crystal & space group & method & magnetic moment [μB/formula unit] \\
\hline
Ag(SeO3)Cl & P-1 & r2SCAN+rVV10 & 0.00 \\